DFT results

YMo6Se4S4 [P1] | r2SCAN meta-GGA | single-crystal elastic constant C44 14.5 GPa | single-crystal elastic constant C55 31.2 GPa | single-crystal elastic constant C66 33.7 GPa | single-crystal elastic constant C14 22.8 GPa | single-crystal elastic constant C15 -21.0 GPa | single-crystal elastic constant C16 -10.6 GPa
La2PtAl6 [P-3m1] | r2SCAN meta-GGA | single-crystal elastic constant C11 103 GPa | single-crystal elastic constant C12 53.0 GPa | single-crystal elastic constant C13 67.4 GPa | single-crystal elastic constant C33 123 GPa | single-crystal elastic constant C44 47.0 GPa | single-crystal elastic constant C14 0.1 GPa
Ba2NdBiO6 [C2/m] | r2SCAN meta-GGA | single-crystal elastic constant C11 205 GPa | single-crystal elastic constant C12 64.4 GPa | single-crystal elastic constant C13 89.1 GPa | single-crystal elastic constant C22 197 GPa | single-crystal elastic constant C23 90.3 GPa | single-crystal elastic constant C33 197 GPa
In2Se5 [Cc] | r²SCAN+rVV10 and r²SCAN | single-crystal elastic constant C11 55.1 GPa | single-crystal elastic constant C12 12.6 GPa | single-crystal elastic constant C13 10.7 GPa | single-crystal elastic constant C22 36.9 GPa | single-crystal elastic constant C23 13.1 GPa | single-crystal elastic constant C33 30.5 GPa
Pd2PtGe4 [C2/m] | r2SCAN meta-GGA | single-crystal elastic constant C44 52.3 GPa | single-crystal elastic constant C55 67.8 GPa | single-crystal elastic constant C66 62.1 GPa | single-crystal elastic constant C15 -28.3 GPa | single-crystal elastic constant C25 5.3 GPa | single-crystal elastic constant C35 -3.3 GPa
C2H9BKN [P2_1/c] | r²SCAN+rVV10 | single-crystal elastic constant C11 22.0 GPa | single-crystal elastic constant C12 3.8 GPa | single-crystal elastic constant C13 6.0 GPa | single-crystal elastic constant C22 18.2 GPa | single-crystal elastic constant C23 13.0 GPa | single-crystal elastic constant C33 18.9 GPa
Ag2BiCuF8 [P-1] | r2SCAN meta-GGA | single-crystal elastic constant C24 1.5 GPa | single-crystal elastic constant C25 -1.4 GPa | single-crystal elastic constant C26 -6.9 GPa | single-crystal elastic constant C34 -5.0 GPa | single-crystal elastic constant C35 -1.0 GPa | single-crystal elastic constant C36 -0.8 GPa
ordered La3GeTe0.5Se1.5 [C2/m] | r²SCAN+rVV10 | single-crystal elastic constant C44 66.8 GPa | single-crystal elastic constant C55 29.9 GPa | single-crystal elastic constant C66 26.9 GPa | single-crystal elastic constant C15 19.1 GPa | single-crystal elastic constant C25 -9.3 GPa | single-crystal elastic constant C35 -6.6 GPa
Li3YSe3 [R-3] | r2SCAN meta-GGA | single-crystal elastic constant C15 -3.6 GPa
Ca2MgMnSe4 [P2/m] | r2SCAN meta-GGA | single-crystal elastic constant C46 1.7 GPa
C10H20O2Si [P-1] | r²SCAN+rVV10 | single-crystal elastic constant C45 0.4 GPa | single-crystal elastic constant C46 0.9 GPa | single-crystal elastic constant C56 -0.8 GPa
Ba3Pd2Au4 [C2/m] | r2SCAN meta-GGA | single-crystal elastic constant C46 3.2 GPa
Tb3Si2O6Cl5 [C2/m] | r2SCAN meta-GGA | single-crystal elastic constant C44 17.0 GPa | single-crystal elastic constant C55 41.9 GPa | single-crystal elastic constant C66 16.7 GPa | single-crystal elastic constant C15 -1.5 GPa | single-crystal elastic constant C25 -2.6 GPa | single-crystal elastic constant C35 0.5 GPa
LiIO3 [Pna21] | r2SCAN meta-GGA | single-crystal elastic constant C44 15.3 GPa | single-crystal elastic constant C55 9.2 GPa | single-crystal elastic constant C66 19.0 GPa
Pt2IrSe6 [C2/m] | r²SCAN+rVV10 | single-crystal elastic constant C11 65.5 GPa | single-crystal elastic constant C12 36.0 GPa | single-crystal elastic constant C13 57.5 GPa | single-crystal elastic constant C22 142 GPa | single-crystal elastic constant C23 46.1 GPa | single-crystal elastic constant C33 66.5 GPa
Cs2NaAl3F12 [R-3m] | r2SCAN meta-GGA | single-crystal elastic constant C11 131 GPa | single-crystal elastic constant C12 38.7 GPa | single-crystal elastic constant C13 27.3 GPa | single-crystal elastic constant C33 70.7 GPa | single-crystal elastic constant C44 14.7 GPa | single-crystal elastic constant C14 2.7 GPa
HfPd [Cmcm] | r2SCAN meta-GGA | single-crystal elastic constant C11 184 GPa | single-crystal elastic constant C12 110 GPa | single-crystal elastic constant C13 144 GPa | single-crystal elastic constant C22 254 GPa | single-crystal elastic constant C23 142 GPa | single-crystal elastic constant C33 236 GPa
alumohydrocalcite (CaAl2(CO3)2(OH)4·4H2O) | r²SCAN+rVV10 | single-crystal elastic constant C44 15.0 GPa | single-crystal elastic constant C55 37.0 GPa | single-crystal elastic constant C66 10.9 GPa | single-crystal elastic constant C14 -1.6 GPa | single-crystal elastic constant C15 -4.3 GPa | single-crystal elastic constant C16 -1.0 GPa
C18H16MnN5O4 [P-1] | r²SCAN+rVV10 | single-crystal elastic constant C24 0.3 GPa | single-crystal elastic constant C25 -1.7 GPa | single-crystal elastic constant C26 -3.3 GPa | single-crystal elastic constant C34 3.0 GPa | single-crystal elastic constant C35 4.2 GPa | single-crystal elastic constant C36 7.7 GPa
HgVO3 [P-1] | r²SCAN+rVV10 | single-crystal elastic constant C44 33.8 GPa | single-crystal elastic constant C55 21.0 GPa | single-crystal elastic constant C66 22.5 GPa | single-crystal elastic constant C14 -5.0 GPa | single-crystal elastic constant C15 -7.2 GPa | single-crystal elastic constant C16 7.9 GPa
YTaIr [Imma] | r2SCAN meta-GGA | single-crystal elastic constant C11 241 GPa | single-crystal elastic constant C12 94.2 GPa | single-crystal elastic constant C13 160 GPa | single-crystal elastic constant C22 299 GPa | single-crystal elastic constant C23 102 GPa | single-crystal elastic constant C33 272 GPa
Cs2PtSb2 [Cmcm] | r²SCAN+rVV10 | single-crystal elastic constant C44 8.7 GPa | single-crystal elastic constant C55 5.9 GPa | single-crystal elastic constant C66 10.4 GPa
Ca2Ir2Ga [C2/c] | r2SCAN meta-GGA | single-crystal elastic constant C46 2.2 GPa
Ba6P3O [Cmc2_1] | r²SCAN+rVV10 | single-crystal elastic constant C11 49.9 GPa | single-crystal elastic constant C12 17.3 GPa | single-crystal elastic constant C13 18.9 GPa | single-crystal elastic constant C22 49.7 GPa | single-crystal elastic constant C23 18.1 GPa | single-crystal elastic constant C33 60.8 GPa
sodium metaphosphate [P-1] | r2SCAN meta-GGA | single-crystal elastic constant C44 19.9 GPa | single-crystal elastic constant C55 29.2 GPa | single-crystal elastic constant C66 22.8 GPa | single-crystal elastic constant C14 -3.0 GPa | single-crystal elastic constant C15 6.4 GPa | single-crystal elastic constant C16 0.9 GPa
TaVGe4 [C2/m] | r2SCAN meta-GGA | single-crystal elastic constant C11 334 GPa | single-crystal elastic constant C12 83.8 GPa | single-crystal elastic constant C13 51.3 GPa | single-crystal elastic constant C22 246 GPa | single-crystal elastic constant C23 120 GPa | single-crystal elastic constant C33 284 GPa
Ni8Si [I4/mmm] | r2SCAN meta-GGA | single-crystal elastic constant C11 389 GPa | single-crystal elastic constant C12 97.2 GPa | single-crystal elastic constant C13 184 GPa | single-crystal elastic constant C33 304 GPa | single-crystal elastic constant C44 140 GPa | single-crystal elastic constant C66 56.1 GPa
Ba2InGaO5 [Cmc2_1] | r2SCAN meta-GGA | single-crystal elastic constant C11 188 GPa | single-crystal elastic constant C12 57.4 GPa | single-crystal elastic constant C13 44.2 GPa | single-crystal elastic constant C22 102 GPa | single-crystal elastic constant C23 77.2 GPa | single-crystal elastic constant C33 97.6 GPa
CsNbB2O6 [Pmn21] | r2SCAN meta-GGA | single-crystal elastic constant C44 7.1 GPa | single-crystal elastic constant C55 86.8 GPa | single-crystal elastic constant C66 10.0 GPa
Ca2(Se2O5)(SeO3) [P-1] | r2SCAN meta-GGA | single-crystal elastic constant C11 90.3 GPa | single-crystal elastic constant C12 22.4 GPa | single-crystal elastic constant C13 34.6 GPa | single-crystal elastic constant C22 52.4 GPa | single-crystal elastic constant C23 21.3 GPa | single-crystal elastic constant C33 90.7 GPa
Sr6Sn2ON [Fm-3m] | r²SCAN+rVV10 | single-crystal elastic constant C11 83.3 GPa | single-crystal elastic constant C12 32.4 GPa | single-crystal elastic constant C44 38.9 GPa
Ni(H2PO4)2·2H2O [P2_1/c] | r²SCAN+U+rVV10 | single-crystal elastic constant C11 84.2 GPa | single-crystal elastic constant C12 45.2 GPa | single-crystal elastic constant C13 30.7 GPa | single-crystal elastic constant C22 111 GPa | single-crystal elastic constant C23 51.0 GPa | single-crystal elastic constant C33 101 GPa